At the r2SCAN+rVV10 level, I-42d SiO2(100) on Im-3m Fe(110) (remark: this method missed its lab check) shows a film material's bulk k-value (static, out-of-plane) of 3.75 and a bulk ε_∞,zz of the film material (z along the film normal) of 2.20. At the r2SCAN+SOC level, As4 Ba3 Ge2 [C2/c, #15] shows a SOC-induced valence-band spin splitting of 0.00 meV, a VB spin-splitting coefficient α of 0.00 eV Å, an energy separation of the spin-split conduction bands of 0.00 meV and a spin-splitting parameter α of the conduction band of 0.00 eV Å. At the HSE06+SOC level, the interface of In0.5625Al0.125Ga0.3125P with GaP1−xSbx (x = 0.125) on a (001) Al0.0625Ga0.9375As substrate shows an E_c(GaP0.875Sb0.125) - E_c(In0.5625Al0.125Ga0.3125P) of -0.0642 eV, an E_v(In0.5625Al0.125Ga0.3125P) - E_v(GaP0.875Sb0.125) of -0.436 eV, a computed E_g(In0.5625Al0.125Ga0.3125P) of 2.00 eV and a computed E_g(GaP0.875Sb0.125) of 1.50 eV. According to r2SCAN+rVV10, CsGaI4 [I-4] has a m*_DOS (electrons) of 0.95 m0, an electron effective density of states (Nc) at 300 K of 2.3e+19 cm⁻³, an E_CB2 − E_CB1 of 1.63 eV, a m_h of 2.8 m0, a m_h* (DOS) of 9.4 m0 and a N_v at 300 K of 7.2e+20 cm⁻³.